Simulation summary

crystal & symmetry & system & functional & remark & result \\
\hline
Zr2Si/Si (110) interface, with segregated Sn & - & - & r2SCAN with HSE06 band edges & this method failed its lab check & Schottky barrier height for electrons 0.33 eV; Schottky barrier height for holes 0.79 eV \\
cubic SrHfO3 & Pm-3m & (100) surface, ending in HfO2 over SrO and, on the other side, ending in SrO over HfO2 & r²SCAN & - & mean surface energy γ 1.25 J/m²; occupied surface-state energy referenced to the valence band top 0.39 eV; energy of the lowest unoccupied surface state below the CBM 0.43 eV; directionally averaged mean tensile surface stress f 1.5 N/m \\
MnRh4In3 & P4/mmm & - & r²SCAN & - & incompressibility 173 GPa \\
(100)-oriented B5As3Sb2 surface & C2 & 7.8 Å film & HSE06 & - & surface electron affinity 4.8 eV \\
RbAmCl6 & C2/m & - & r2SCAN+rVV10 & - & effective mass of electrons 2.10 m0 \\
Lu2Mn2O7 & Fd-3m & - & r2SCAN+U & - & first moment of the normalized lutetium partial phonon density of states 120 cm^-1; first moment of the normalized manganese partial phonon density of states 339 cm^-1; first moment of the normalized oxygen partial phonon density of states 464 cm^-1 \\
Sc3AsTe2 & C2/c & - & r2SCAN+SOC & doubtful: it includes the strain energy of another functional's geometry & ΔH_f -1.4 eV per atom \\
ordered CeBr0.5Cl2.5 & Pm & - & r2SCAN+U shifted to the HSE06 gap & - & refractive index for 589 nm light polarised parallel to the a-axis 1.82; refractive index at 589 nm normal to the ab plane 1.83; n_b(589 nm) 1.87 \\
CaB4O7 & Pmn21 & negative charge carriers (e⁻) & r2SCAN + SOC & - & S (900 K, doping 1e+18 cm⁻³) -747 μV/K; S (900 K, doping 1e+19 cm⁻³) -549 μV/K; S (900 K, doping 1e+20 cm⁻³) -352 μV/K; S (900 K, doping 1e+21 cm⁻³) -167 μV/K \\
YFeC & P42/mmc & double counting: fixed, bands: r2scan, kelvin: 600 & r2SCAN+DMFT at 600 K with a fixed double counting, paramagnetic & - & DMFT gap in the paramagnetic phase 0.0 eV \\
Ba3Rh4Cu2 & C2/m & - & r²SCAN & - & elastic stiffness C46 7.3 GPa \\
Nb2S9 & P-1 & point defect P_S, site 2i at 0.01 0.58 0.79, in the growth that favours it most & r2SCAN+rVV10 with HSE06 band edges & - & E_f(q = -1, E_F = E_VBM) 2.01 eV \\
ordered Hf0.75Zr0.25O2 & I-42m & point defect Nb_Hf, site 2a at 0 0 0 & DD-RSH-CAM & - & E_ZPL (hole capture, initial charge 0) 4.39 eV; reorganization energy for hole capture by the q = 0 defect 1.20 eV; ⟨ħω⟩ (h⁺ capture, initial q = 0) 72 meV; lower limit of the Huang-Rhys parameter for hole capture at q = 0 16.7; classical hole capture barrier from the configuration coordinate diagram (initial charge 0) 2.11 eV; vertical emission energy for radiative hole capture by the 0 state 3.19 eV \\
montroydite (HgO) & Pnma & - & r2SCAN+rVV10 & without LO-TO splitting & ω_max(Γ) 588 cm^-1 \\
Na2Mg2Si2O7 & P-31m & - & TM & - & theoretical band-gap energy 4.0 eV \\
La3Al2Ge4 & C2/m & - & r²SCAN & - & shear modulus of elasticity 29.0 GPa; modulus of elasticity 76.2 GPa; Poisson's ratio σ 0.31; crystal density 5.90 g/cm^3; inverse volume compressibility 65.2 GPa; universal anisotropy index A^U 2.1 \\